DFT results

monoclinic Ga7Cu4Sc3 (C2/m) by r2SCAN → Sc-3d N(EF) per eV per Sc atom 0.58, Cu-3d N(EF) per eV per Cu atom 0.078, Ga-4s N(EF) per eV per Ga atom 0.022, Ga-4p N(EF) per eV per Ga atom 0.18
trigonal Ca2SrSe3 (P-3m1) by r²SCAN+rVV10 → K/μ 1.48, longitudinal sound velocity vL 4.87 km s⁻¹, transverse speed of sound 2.90 km s⁻¹, average sound velocity 3.21 km s⁻¹, Debye temperature 318 K, minimum lattice thermal conductivity 0.66 W/mK